DFT results

According to PBEsol, Fe₃Co₄Si (space group I4₁/amd) has a unit cell volume (Z = 4) of 344.7 Å³ and a volume per atom of 10.77 Å³. According to PBEsol, Ga₂AlInAsSb₃ (space group Cm) has a volume of the unit cell of 457.0 Å³ and a number of atoms in the cell of 16. At the PET-OMAD-S (machine-learned potential) level, In₄SnSb₂Se (space group Aem2) shows a unit-cell volume (32 atoms) of 1072 Å³. At the r2SCAN level, LaNi₄Sn₁₂ (space group Im-3) shows a unit cell volume of 774.5 Å³ and a number of atoms in the cell of 34. According to r2SCAN, RbCu₂TaSe₄ (space group Ama2) has a cell volume V of 865.0 Å³, a number of atoms in the cell of 32 and a volume per atom of 27.03 Å³. At the r2SCAN level, Ru7Nb3O20 (space group Cmmm) shows a unit cell volume (Z = 2) of 656.4 Å³. According to r²SCAN+rVV10, TaVMn (space group Imma) has a conventional cell volume (Z = 4) of 169.2 Å³. According to LDA, NbWSe3Te (space group P3m1) has a unit cell volume (Z = 1) of 126.8 Å³. According to HSE06, AlB2-type BaGa₂ has a cell volume V of 87.76 Å³ and a number of atoms in the cell of 3. At the r2SCAN level, Ag₃InHfO₅ (space group P2/c) shows a unit-cell volume of 596.4 Å³ and a number of atoms in the cell of 40. At the PET-OMat-S (machine-learned potential) level, In₃AlP₂As₂ (space group Pmm2) shows a volume of the unit cell of 210.9 Å³ and a number of formula units Z of 1. At the MACE-MPA-0 (machine-learned potential) level, Sc₂RuFeO₆ (space group P4/mmm) shows a conventional cell volume of 116.5 Å³, a number of formula units Z of 1 and a volume per atom of 11.65 Å³. According to PET-MAD-S 1.6+D3(BJ) (machine-learned potential), CdZnTe₂ (space group Pmc2₁) has a unit cell volume of 248.7 Å³ and a number of atoms in the cell of 8. At the r2SCAN level, V₅Mn₆Ge (space group Cmmm) (remark: doubtful) shows a unit cell volume (Z = 2) of 323.9 Å³. According to revPBE, alpha-cristobalite GeO₂ (space group P4₁2₁2) has a cell volume of 191.7 Å³ and a number of formula units Z of 4. At the PBEsol level, Ga₅AlAs₆ (space group Pm) shows a cell volume V (12 atoms) of 273.0 Å³. According to r2SCAN, defect zinc-blende Si₃P₄ has a cell volume V of 131.3 Å³ and a number of atoms in the cell of 7. At the r²SCAN+U level, KMnCl₃·2H₂O (space group P-1) shows a conventional cell volume (Z = 2) of 351.6 Å³ and a volume per atom of 15.98 Å³. According to HSEsol, BaSrLaHfO6 (space group Cm) has a volume of the conventional unit cell (Z = 2) of 314.2 Å³. According to WC, Ba2Mg5Si3 (space group P4mm) has a volume of the conventional unit cell of 250.0 Å³ and a number of formula units Z of 1. According to PBEsol+U, CdV₂P₄O₁₄ (space group P-1) has a cell volume of 248.1 Å³, a number of formula units Z of 1 and a volume per atom of 11.82 Å³. At the r2SCAN level, CoGe (space group P-62m) shows a unit cell volume of 81.00 Å³ and a number of atoms in the cell of 6. According to PBE+D4, BiTe (space group P-3m1) has a conventional cell volume of 403.8 Å³, a number of formula units Z of 6 and a volume per atom of 33.65 Å³. According to r²SCAN+U, CuFeSc₂O₅ (space group Pmn2₁) has a conventional cell volume of 209.0 Å³, a number of atoms in the cell of 18 and a volume per atom of 11.61 Å³. At the PET-OMat-S+D3(BJ) (machine-learned potential) level, CsKMnH6 (space group F-43m) shows a volume of the conventional unit cell of 628.5 Å³, a number of formula units Z of 4 and a volume per atom of 17.46 Å³. According to r²SCAN+rVV10, Ca₂ZnSb₂ (space group P2₁/c) has a cell volume of 554.6 Å³ and a number of formula units Z of 4. At the PBE level, TiMoC (space group I-4m2) shows a cell volume V (12 atoms) of 156.6 Å³. According to r2SCAN, TlPuSbO₆ (space group Cm) has a cell volume of 624.2 Å³ and a number of atoms in the cell of 36. According to PBE+U, CsGdGeSe₄ (space group P2₁2₁2₁) has a unit-cell volume (28 atoms) of 923.4 Å³. According to revPBE+D3, celestine (SrSO₄) (space group Pnma) has a unit-cell volume of 314.6 Å³ and a number of formula units Z of 4. According to r2SCAN, GdF₃ (space group Fm-3m) has a cell volume V (Z = 4) of 175.7 Å³. At the rev-vdW-DF2 level, TaVSe₅ (space group Pmn2₁) shows a unit cell volume of 426.0 Å³, a number of formula units Z of 2 and a volume per atom of 30.43 Å³.